Compound, Symmetry, Functional, Remark, Result
GaPSe₃Te, "P1, No. 1", PET-MAD-S 1.6 (machine-learned potential), -, volume of the conventional unit cell 171.3 Å³; number of formula units Z 1
SbSe₃Te₂, "Pm, No. 6", HSE06, doubtful: it relaxed to a cell whose proportions differ from the given one's by over 8%, volume of the unit cell 175.1 Å³; number of atoms in the cell 6
Al₂Ni₃Si, "P2₁2₁2₁, No. 19", r²SCAN, -, unit cell volume (24 atoms) 278.6 Å³; volume per atom 11.61 Å³
NbSbSe₄, "P2/m, No. 10", PBE+D3(BJ), -, unit cell volume 144.1 Å³; number of atoms in the cell 6
BaCaH₅Ir, "P4/nmm, No. 129", r²SCAN, -, cell volume 219.8 Å³; number of atoms in the cell 16; volume per atom 13.74 Å³
Ca2LaAsO6, P21/c, PBEsol, -, volume of the unit cell (20 atoms) 258.4 Å³
Mo₃W, "P2/m, No. 10", SevenNet-l3i5 (machine-learned potential), -, unit-cell volume 64.05 Å³; number of formula units Z 1; volume per atom 16.01 Å³
CuAu3Al2, Pmn21, r²SCAN, -, unit cell volume (12 atoms) 184.8 Å³
ilmenite-type manganese metastannate, -, rigid-ion Morse (force field), -, cell volume (hexagonal axes) 364.8 Å³; number of formula units Z 6; volume per atom 12.16 Å³
Au₇Ni₃, "C2/m, No. 12", MACE-MPA-0 (machine-learned potential), -, conventional cell volume 319.5 Å³; number of formula units Z 2
Ag₄Li₂O₃, "P3̄m1, No. 164", SevenNet-0 (machine-learned potential), -, unit cell volume (Z = 1) 127.0 Å³; volume per atom 14.11 Å³
Li2SnF6, R3, HSEsol, -, cell volume (hexagonal axes) 316.2 Å³; number of atoms in the cell 27; volume per atom 11.71 Å³
CaLa2Mg3Ag3As6, P31m, r²SCAN, -, cell volume 351.4 Å³; number of formula units Z 1
C8H8BrN3O2S, P-1, r2SCAN+rVV10, -, unit cell volume (46 atoms) 505.5 Å³
Ge₂MgO₅Zn₂, "R3m, No. 160", SevenNet-l3i5 (machine-learned potential), -, unit-cell volume (hexagonal axes) 419.2 Å³; number of atoms in the cell 30
NaLuP2O6, R3, r2SCAN+D3(BJ)-ATM, -, "unit cell volume (hexagonal axes, Z = 3) 410.6 Å³"